First-principles data

Compound, Space group, Functional, Result
KCd(OCN)3, Pnma, r2SCAN, electron density of states mass 0.78 m_e; effective density of conduction states at 300 K 1.7e+19 per cm³; distance to the next conduction band 0.06 eV; hole mass 19 m_e; hole density of states mass 20 m_e; effective density of valence states at 300 K 2.2e+21 per cm³
Li₂FeCO₇P, "P1̄, No. 2", r2SCAN+U, electron density of states mass 28 m_e; effective density of conduction states at 300 K 3.7e+21 per cm³; distance to the next conduction band of its spin 0.03 eV; hole mass 33 m_e; hole density of states mass 14 m_e; effective density of valence states at 300 K 1.3e+21 per cm³
InCd₂AgS₄, "Cm, No. 8", r2SCAN+rVV10, electron density of states mass 0.14 m_e; effective density of conduction states at 300 K 1.3e+18 per cm³; distance to the next conduction band 1.27 eV; hole mass 0.89 m_e; hole density of states mass 2.1 m_e; effective density of valence states at 300 K 7.7e+19 per cm³
ScCrB₂O₆, "R3̄, No. 148", r2SCAN+U, electron density of states mass 2.8 m_e; effective density of conduction states at 300 K 1.2e+20 per cm³; distance to the next conduction band of its spin 0.51 eV; distance to the conduction bottom of the other spin 0.65 eV; hole mass 2.4 m_e; hole density of states mass 3.5 m_e
Ni₂AgRb₃F₉, "C2/m, No. 12", r2SCAN+U, electron density of states mass 1.7 m_e; effective density of conduction states at 300 K 5.6e+19 per cm³; distance to the next conduction band of its spin 3.71 eV; hole mass 2.2 m_e; hole density of states mass 4.9 m_e; effective density of valence states at 300 K 2.7e+20 per cm³
CdCu₂B₂O₆, "P2₁/c, No. 14", r2SCAN, electron density of states mass 15 m_e; effective density of conduction states at 300 K 1.5e+21 per cm³; distance to the next conduction band of its spin 0.00 eV; hole mass 7.6 m_e; hole density of states mass 12 m_e; effective density of valence states at 300 K 1e+21 per cm³
NpBaRb₂O₅, "Immm, No. 71", r2SCAN, electron density of states mass 7.0 m_e; effective density of conduction states at 300 K 4.6e+20 per cm³; distance to the next conduction band of its spin 0.01 eV; hole density of states mass 26 m_e; effective density of valence states at 300 K 3.4e+21 per cm³; distance to the next valence band of its spin 0.60 eV
MoK₂O₃S, "C2/m, No. 12", r2SCAN, electron density of states mass 7.6 m_e; effective density of conduction states at 300 K 5.2e+20 per cm³; distance to the next conduction band 0.00 eV; hole mass 4.1 m_e; hole density of states mass 6.4 m_e; effective density of valence states at 300 K 4.1e+20 per cm³